First-principles data

## Ti2MoSn [#123]
r²SCAN results
ρ_calc: 7.47 g/cm^3
signed distance to the hull of all other phases (positive above): 36 meV atom⁻¹
cohesive energy of the solid: 4.90 eV/atom
electronic DOS g(EF): 0.56 per eV per atom

## PTe3 [#150], non-spin-polarized
r2SCAN+rVV10 results
formation energy from the elements: 0.19 eV/atom